formula; symmetry; method; result
Cr3NiB3; Cmcm; r2SCAN meta-GGA; "E_hull 34 meV atom⁻¹; E_coh 5.15 eV atom⁻¹; DOS(EF) 0.44 per eV per atom; unenhanced Sommerfeld coefficient γ 7.21 mJ/(mol K²); density 6.69 g/cm³"
Ga2CuGeO5; P3m1, trigonal; PBEsol+DMFT; Sommerfeld parameter γ 6.525 mJ/(mol K²)
WIr2Pt4; C2/m; r2SCAN meta-GGA; "E_hull 62 meV atom⁻¹; E_coh 6.60 eV atom⁻¹; DOS(EF) 0.75 per eV per atom; unenhanced Sommerfeld coefficient γ 12.46 mJ/(mol K²); density 21.35 g/cm³; energy of formation including the spin-orbit interaction -0.164 eV atom⁻¹"
Mn3Pd9Ga3Al; P4/mmm, tetragonal; r2SCAN, harmonic, at constant volume; harmonic heat capacity CV at 298 K (r2SCAN) 379 J/(mol K)
TlCoFe2Cl8; P-1, triclinic; r2SCAN+U+rVV10; "E_hull 91 meV atom⁻¹; DOS(EF) 0.64 per eV per atom; unenhanced Sommerfeld coefficient γ 18.1 mJ/(mol K²); density 3.56 g/cm³; energy of formation including the spin-orbit interaction -1.021 eV atom⁻¹"
Co4IrRhSi2; P-4m2, tetragonal; PBEsol+DMFT; Sommerfeld parameter γ 188.40 mJ/(mol K²)
L12 Mn3Ir; Pm-3m; r2SCAN meta-GGA; "specific heat (300 K) 0.269 J g⁻¹ K⁻¹; electronic contribution to the heat capacity 1.2 J/(mol K)"
CuVO3F; P-1, triclinic; r2SCAN meta-GGA; "S_vib at 50 K 6.0 J/(mol K); S_vib at 100 K 25.8 J/(mol K); S_vib at 200 K 72.6 J/(mol K); S_vib at 298 K 113.4 J/(mol K); S_vib at 600 K 202.2 J/(mol K); S_vib at 1000 K 274.8 J/(mol K)"